Formula	Symmetry	Functional	E_f [eV/atom]
NH4Sm(C2O4)(SO4)·H2O	P2_1/c	r²SCAN+rVV10	-1.5